{"compound": "triclinic C6H18N8O6S2", "space_group": "No. 2", "method": "MACE-MPA-0+D3(BJ) (machine-learned potential)", "cell volume (40 atoms) [Å³]": 381.1, "volume per atom [Å³]": 9.528}
{"compound": "orthorhombic RhRu", "space_group": "No. 65", "method": "PBEsol", "cell volume [Å³]": 55.30, "number of formula units Z": 2}
{"compound": "tetragonal Al5Ru4Ni", "space_group": "No. 123", "method": "r2SCAN", "cell volume [Å³]": 130.0, "number of formula units Z": 1, "volume per atom [Å³]": 13.00}
{"compound": "orthorhombic V2SnMgO8", "space_group": "No. 38", "method": "PBE", "cell volume [Å³]": 300.7, "number of formula units Z": 2, "volume per atom [Å³]": 12.53}